Calculations on W$_{3}$Se$_{4}$Te$_{2}$ (P$\bar{3}$m1) with rVV10 yield a cell volume (9 atoms) of 208.2 Å³.
With HSE06 hybrid DFT, we obtain for LiCuPO$_{4}$ (P2$_{1}$/c) a cell volume V of 285.0 Å³ and a number of atoms in the cell of 28.
With rev-vdW-DF2, we obtain for monoclinic Al4GaInSe6 (Cm) a unit cell volume (Z = 2) of 624.2 Å³ and a volume per atom of 26.01 Å³.
Calculations on zirconium titanate (I$\bar{4}$m2) with PET-OMAD-S (machine-learned potential) yield a conventional cell volume (12 atoms) of 152.7 Å³.
Calculations on Sc$_{2}$InAlO$_{6}$ (Cm) with MACE-MPA-0 (machine-learned potential) yield a volume of the conventional unit cell of 237.8 Å³ and a number of formula units Z of 2.
With optB86b-vdW, we obtain for ZrTaRu$_{2}$ (P4/mmm) a unit cell volume of 65.76 Å³, a number of formula units Z of 1 and a volume per atom of 16.44 Å³.
With r2SCAN meta-GGA, we obtain for CaLa$_{3}$Hf$_{2}$Ru$_{2}$O$_{12}$ (P1) a unit cell volume (Z = 1) of 259.2 Å³.
With r²SCAN+rVV10, we obtain for chromium(VI) fluoride (R$\bar{3}$) (remark: doubtful) a unit-cell volume (hexagonal axes, Z = 3) of 252.7 Å³.
With vdW-DF3-opt2, we obtain for CaRuB (P4/nmm) a unit cell volume (6 atoms) of 124.5 Å³.
Calculations on zinc-blende gallium monophosphide (F$\bar{4}$3m) with PET-MAD-S 1.6 (machine-learned potential) yield a volume of the unit cell (Z = 4) of 161.7 Å³.
Calculations on Sc2Rh4PbAl (P4/mmm) with MACE-MPA-0 (machine-learned potential) yield a unit cell volume (Z = 1) of 130.0 Å³.
Calculations on SrCaSn4 (P-3m1) with r2SCAN meta-GGA yield a unit cell volume of 190.6 Å³, a number of formula units Z of 1 and a volume per atom of 31.77 Å³.
With r²SCAN+rVV10, we obtain for RbNaV2O6 (C2/c) a conventional cell volume of 607.2 Å³ and a number of atoms in the cell of 40.
With SevenNet-0 (machine-learned potential), we obtain for LiAlSiGeO$_{6}$ (C2) a cell volume V (40 atoms) of 421.5 Å³.
Calculations on Pd$_{2}$ZnSi (Cmcm) with r2SCAN meta-GGA yield a volume of the conventional unit cell (Z = 4) of 227.7 Å³.
Calculations on SrPd$_{3}$Zn$_{2}$ (P6/mmm) with r2SCAN meta-GGA yield a unit-cell volume of 109.4 Å³, a number of formula units Z of 1 and a volume per atom of 18.24 Å³.
Calculations on Bi$_{2}$Se (P$\bar{3}$m1) with r²SCAN+D3(BJ) yield a unit cell volume of 285.0 Å³, a number of atoms in the cell of 9 and a volume per atom of 31.67 Å³.
With r²SCAN-L, we obtain for TiAu$_{2}$Zn (Fm$\bar{3}$m) a volume of the unit cell (16 atoms) of 263.9 Å³.
With PBE+D3(BJ), we obtain for MgO (Fm-3m) a volume of the unit cell of 76.24 Å³ and a number of formula units Z of 4.
With HSEsol, we obtain for YBiSc2(BO3)4 (P1) a unit-cell volume (Z = 1) of 224.0 Å³ and a volume per atom of 11.20 Å³.
With MACE-MPA-0+D3(BJ) (machine-learned potential), we obtain for YAl$_{3}$O$_{6}$ (R$\bar{3}$) a unit-cell volume (hexagonal axes) of 331.7 Å³ and a number of formula units Z of 3.
With r²SCAN+rVV10, we obtain for 1T-HfSe2 (P-3m1) a volume of the conventional unit cell of 75.65 Å³, a number of formula units Z of 1 and a volume per atom of 25.22 Å³.
Calculations on HfV$_{6}$P$_{4}$ (P$\bar{6}$m2) with r2SCAN meta-GGA yield a unit cell volume (Z = 1) of 148.8 Å³ and a volume per atom of 13.53 Å³.
Calculations on cubic rubidium trifluorozincate with DFT (PBEsol) yield a unit cell volume (Z = 1) of 69.21 Å³.
With DFT (PBEsol), we obtain for SrMgGa4 (P6/mmm) a unit cell volume of 126.7 Å³ and a number of formula units Z of 1.
Calculations on Sn$_{4}$S$_{3}$Se (Imm2) with DFT-LDA yield a volume of the unit cell of 371.6 Å³ and a number of formula units Z of 2.
Calculations on Li$_{2}$ScTaS$_{4}$ (P2/m) with PET-OMAD-S (machine-learned potential) yield a conventional cell volume of 130.3 Å³, a number of formula units Z of 1 and a volume per atom of 16.28 Å³.
Calculations on NiPbO$_{3}$ (R$\bar{3}$) with r²SCAN+rVV10 yield a cell volume V (hexagonal axes) of 426.7 Å³, a number of formula units Z of 6 and a volume per atom of 14.22 Å³.
Calculations on InGa$_{3}$P$_{2}$Sb$_{2}$ (P3m1) with r²SCAN+SOC yield a volume of the unit cell (8 atoms) of 206.8 Å³.
Calculations on MgZn$_{5}$O$_{6}$ (C222) with rigid-ion Morse (force field) yield a unit cell volume of 281.5 Å³ and a number of formula units Z of 2.
Calculations on MgNb2N3 (P63/mcm) with r2SCAN meta-GGA yield a volume of the unit cell (24 atoms) of 247.2 Å³ and a volume per atom of 10.30 Å³.
Calculations on Ba$_{2}$La$_{4}$S$_{5}$O$_{3}$ (Cm) with MACE-MPA-0+D3(BJ) (machine-learned potential) yield a volume of the conventional unit cell of 744.8 Å³, a number of atoms in the cell of 28 and a volume per atom of 26.60 Å³.